Simulation summary

[MACE-MPA-0 (machine-learned potential)] CoAgGa2 (Amm2): volume of the conventional unit cell = 135.8 Å³, number of atoms in the cell = 8
[r²SCAN] In1 Ir1 (C2/m): volume of the unit cell (Z = 10) = 364.2 Å³